When cubic Co3GaC (Pm-3m) is calculated with PBEsol+DMFT, the Sommerfeld coefficient is 8.815 mJ/(mol K²).
We ran PBEsol+DMFT on monoclinic TiNiPt2Al2 (Pm) and found that its Sommerfeld coefficient is 18.060 mJ/(mol K²).
We ran PBEsol+DMFT on tetragonal SrCoS2 (P4/nmm) and found that its Sommerfeld coefficient is 14.100 mJ/(mol K²).
When YRu2P2 (I4/mmm) is calculated with PBEsol+DMFT, the Sommerfeld coefficient is 4.950 mJ/(mol K²).
When orthorhombic TaRuAl (Imma) is calculated with PBEsol+DMFT, the Sommerfeld coefficient is 7.743 mJ/(mol K²).
We ran PBEsol+DMFT on 1T-NbSe2 (-2.4% uniaxial strain along [1-100]) and found that its Sommerfeld coefficient is 4.386 mJ/(mol K²). In the lab, unstrained NbSe2 (2H, P63/mmc) shows a Sommerfeld coefficient of 18.51 mJ/(mol K²).
When the tetragonal Y3Rh2Ag(1 1 0) surface (P4/mmm) (9.6 Å film) is calculated with PBEsol+DMFT, the Sommerfeld coefficient is 8.310 mJ/(mol K²).
We ran PBEsol+DMFT on cubic NiInSn (F-43m) and found that its Sommerfeld coefficient is 2.790 mJ/(mol K²).
When rhombohedral Ta2CoAl3 (R-3m) is calculated with PBEsol+DMFT, the Sommerfeld coefficient is 12.918 mJ/(mol K²).
When tetragonal CaTiRhP2 (I-4m2) is calculated with PBEsol+DMFT, the Sommerfeld coefficient is 14.405 mJ/(mol K²).
When rhombohedral VRu5ZrN7 (R3m) (on the lattice of VTi5ZrN7) is calculated with PBEsol+DMFT, the Sommerfeld coefficient is 30.00 mJ/(mol K²).
We ran PBEsol+DMFT on CuAl2-type Mo2B and found that its Sommerfeld coefficient is 5.511 mJ/(mol K²). In experiments on it, the Sommerfeld coefficient is 8.52 mJ/(mol K²).
When tetragonal Ti2Co3Al (P4/mmm) (-2.25% biaxial strain in the (001) plane) is calculated with PBEsol+DMFT, the Sommerfeld coefficient is 25.008 mJ/(mol K²).
When hexagonal V4AuC2P (P-6m2) is calculated with PBEsol+DMFT, the Sommerfeld coefficient is 18.296 mJ/(mol K²).
We ran PBEsol+DMFT on WC-type NbN (+3.6% shear strain between [11-20] and [0001]) and found that its Sommerfeld coefficient is 0.268 mJ/(mol K²). As measured, unstrained NbN (phase not stated) has a Sommerfeld coefficient of 2.6 mJ/(mol K²) (low-temperature specific heat).
We ran PBEsol+DMFT on the (110) surface of Co4ZnGa3 (P4/mmm) (6.0 Å film) and found that its Sommerfeld coefficient is 43.936 mJ/(mol K²).
When monoclinic MoP2 (C2/m) is calculated with PBEsol+DMFT, the Sommerfeld coefficient is 1.776 mJ/(mol K²).
When PbNbO3 (Pm-3m) is calculated with PBEsol+DMFT, the Sommerfeld coefficient is 5.865 mJ/(mol K²).
We ran PBEsol+DMFT on chi-WCo3 (-3% biaxial strain in the (0001) plane) and found that its Sommerfeld coefficient is 17.420 mJ/(mol K²).
We ran PBEsol+DMFT on hexagonal MoAs (P63/mmc) and found that its Sommerfeld coefficient is 3.022 mJ/(mol K²).
When tetragonal Rh2ZnAl (P4/mmm) is calculated with PBEsol+DMFT, the Sommerfeld coefficient is 2.904 mJ/(mol K²).
We ran PBEsol+DMFT on trigonal Ru2NiSi2 (P3m1) and found that its Sommerfeld coefficient is 15.470 mJ/(mol K²).
When orthorhombic PdSe2 (Pnnm) is calculated with PBEsol+DMFT, the Sommerfeld coefficient is 4.521 mJ/(mol K²).
When Co2GaGe (Fm-3m) is calculated with PBEsol+DMFT, the Sommerfeld coefficient is 26.392 mJ/(mol K²).
When Ni3CuAl2 (P4/mmm) is calculated with PBEsol+DMFT, the Sommerfeld coefficient is 8.268 mJ/(mol K²).
When tetragonal Hf2NiZnN (P4/nmm) is calculated with PBEsol+DMFT, the Sommerfeld coefficient is 4.910 mJ/(mol K²).
We ran PBEsol+DMFT on cubic ZrFe4Au (F-43m) and found that its Sommerfeld coefficient is 193.98 mJ/(mol K²).
When trigonal V5S4Se6 (P3m1) is calculated with PBEsol+DMFT, the Sommerfeld coefficient is 45.23 mJ/(mol K²).
When cubic VCo2Zn (Fm-3m) is calculated with PBEsol+DMFT, the Sommerfeld coefficient is 17.904 mJ/(mol K²).
We ran PBEsol+DMFT on Ru4NiAl3 (P4/mmm) and found that its Sommerfeld coefficient is 16.688 mJ/(mol K²).
When rhombohedral VS2 (R3m) (on the lattice of TaS2) is calculated with PBEsol+DMFT, the Sommerfeld coefficient is 14.118 mJ/(mol K²).
When rhombohedral Y2Ti2Rh3 (R-3m) (on the lattice of Y2Hf2Rh3) is calculated with PBEsol+DMFT, the Sommerfeld coefficient is 12.796 mJ/(mol K²).